DFT results

Within r2SCAN+rVV10, C₁₄H₁₀N₂O (P2₁, no. 4) is found to have a mean Bader basin volume V_Bader of C of 10.2 Å^3, a mean Bader basin volume V_Bader of H of 6.1 Å^3, a mean Bader basin volume V_Bader of O of 18.4 Å^3 and a mean Bader basin volume V_Bader of N of 19.0 Å^3.
Within r²SCAN, Co₇Ca₂P₄ (Pmn2₁, no. 31) is found to have a mean Bader basin volume V_Bader of Ca of 11.7 Å^3, a mean Bader basin volume V_Bader of Co of 11.7 Å^3 and a mean Bader basin volume V_Bader of P of 15.9 Å^3.
Within r2SCAN+rVV10, SrBaAs₄ (Pm, no. 6) is found to have a mean Bader basin volume V_Bader of Ba of 26.7 Å^3, a mean Bader basin volume V_Bader of Sr of 19.2 Å^3 and a mean Bader basin volume V_Bader of As of 29.1 Å^3.
WPd6Cu (P4/mmm) was studied in r²SCAN, where its mean Bader basin volume V_Bader of W equals 13.7 Å^3, its mean Bader basin volume V_Bader of Pd equals 15.1 Å^3 and its mean Bader basin volume V_Bader of Cu equals 11.7 Å^3.
AgSrSb (P-62m, no. 189) was studied in r2SCAN+rVV10, where its mean Bader basin volume V_Bader of Sr equals 19.6 Å^3, its mean Bader basin volume V_Bader of Ag equals 24.3 Å^3 and its mean Bader basin volume V_Bader of Sb equals 36.7 Å^3.
RhRuZrSc (F-43m, no. 216) was studied in r²SCAN, where its mean Bader basin volume V_Bader of Sc equals 10.0 Å^3, its mean Bader basin volume V_Bader of Zr equals 13.2 Å^3, its mean Bader basin volume V_Bader of Ru equals 22.4 Å^3 and its mean Bader basin volume V_Bader of Rh equals 22.1 Å^3.
potassium germanide (I4₁/acd, no. 142) was studied in r²SCAN, where its mean Bader basin volume V_Bader of K equals 24.3 Å^3 and its mean Bader basin volume V_Bader of Ge equals 38.3 Å^3.
KCdN₃O₆ (R3, no. 146) was studied in r²SCAN, where its mean Bader basin volume V_Bader of K equals 21.2 Å^3, its mean Bader basin volume V_Bader of Cd equals 14.1 Å^3, its mean Bader basin volume V_Bader of N equals 8.9 Å^3 and its mean Bader basin volume V_Bader of O equals 14.7 Å^3.
Mo₂Ba₃O₆N₂ (R-3m, no. 166) was studied in r²SCAN, where its mean Bader basin volume V_Bader of Ba equals 23.6 Å^3, its mean Bader basin volume V_Bader of Mo equals 11.3 Å^3, its mean Bader basin volume V_Bader of O equals 15.0 Å^3 and its mean Bader basin volume V_Bader of N equals 19.1 Å^3.
Within r²SCAN, W₃TeO₁₂ (P1, no. 1) is found to have a mean Bader basin volume V_Bader of W of 8.7 Å^3, a mean Bader basin volume V_Bader of Te of 8.2 Å^3 and a mean Bader basin volume V_Bader of O of 14.0 Å^3.
Within r²SCAN, aluminium phosphate (C2/c, no. 15) is found to have a mean Bader basin volume V_Bader of Al of 3.5 Å^3, a mean Bader basin volume V_Bader of P of 2.7 Å^3 and a mean Bader basin volume V_Bader of O of 18.4 Å^3.
Within r²SCAN, Al₆Cu₅Y₃ (Pmmn, no. 59) is found to have a mean Bader basin volume V_Bader of Y of 15.5 Å^3, a mean Bader basin volume V_Bader of Cu of 22.4 Å^3 and a mean Bader basin volume V_Bader of Al of 13.5 Å^3.
SnNi₄Sr₂Sb₃ (P-4m2, no. 115) was studied in r²SCAN, where its mean Bader basin volume V_Bader of Sr equals 18.3 Å^3, its mean Bader basin volume V_Bader of Ni equals 16.4 Å^3, its mean Bader basin volume V_Bader of Sn equals 23.2 Å^3 and its mean Bader basin volume V_Bader of Sb equals 26.6 Å^3.
Zn₂AgPd₆ (Fmmm, no. 69) was studied in r²SCAN, where its mean Bader basin volume V_Bader of Pd equals 16.0 Å^3, its mean Bader basin volume V_Bader of Ag equals 14.7 Å^3 and its mean Bader basin volume V_Bader of Zn equals 11.1 Å^3.
Within r²SCAN, Ti₃ScMg₂S₈ (R-3m, no. 166) is found to have a mean Bader basin volume V_Bader of Mg of 6.4 Å^3, a mean Bader basin volume V_Bader of Sc of 10.0 Å^3, a mean Bader basin volume V_Bader of Ti of 9.9 Å^3 and a mean Bader basin volume V_Bader of S of 29.0 Å^3.
BiZrY (I4/mmm, no. 139) was studied in r2SCAN+rVV10, where its mean Bader basin volume V_Bader of Y equals 18.5 Å^3, its mean Bader basin volume V_Bader of Zr equals 21.5 Å^3 and its mean Bader basin volume V_Bader of Bi equals 38.8 Å^3.